Computed values

PBEsol predicts that Ni2Co3Pd2 [C2/m] has a magnetic moment of 1.05 μB/atom.

r2SCAN predicts that TaAgBa₂O₅ [#146] has a magnetic moment of 0.00 μB/atom.

r2SCAN predicts that TaAg₆F₁₂ [#148] has a magnetic moment of 0.05 μB/atom.

r2SCAN+rVV10 predicts that BiCsO₃ [#194] has a magnetic moment of 0.00 μB/atom.

HSE06 predicts that Co₂Ta [#227] (at a pressure of 12 GPa) has a magnetic moment of 0.69 μB/atom.

r2SCAN predicts that InLa₆Ba [#123] has a magnetic moment of 0.00 μB/atom.

r2SCAN predicts that TbAuSb2 [P4/nmm] (remark: 4f moments left out) has a magnetic moment of 0.00 μB/atom.

vdW-DF-cx predicts that CeSn3 [Pm-3m] has a magnetic moment of 0.15 μB/atom.

LDA predicts that CoFe₄Cr [#216] (with the lattice vectors of CrFe₄Pd) has a magnetic moment of 2.20 μB/atom.

Experiment gives Rh2Gd (Fd-3m) a saturation moment per atom of 2.27 μB (cubic Laves). PBEsol gives Rh₂Gd [#227] a magnetic moment of 2.33 μB/atom.

Experimentally, SmFeO3 (Pnma) has a saturation moment per atom of 0.0082 μB (orthoferrite, in a saturating field, weak ferromagnetic moment of canted antiferromagnet). vdW-DF-cx predicts that orthoferrite SmFeO3 [Pnma] (remark: in its own antiferromagnetic order; 4f moments left out) has a magnetic moment of 0.00 μB/atom.

r2SCAN+U predicts that manganese tris(metaphosphate) [#19] has a magnetic moment of 0.00 μB/atom.